DFT results

1. orthorhombic ZrPd3Si3 [Cmcm], H interstitial: r²SCAN (remark: in a cell of 28 atoms) binding energy for single-H insertion -0.60 eV, ΔV on adding one H atom 3.3 Å^3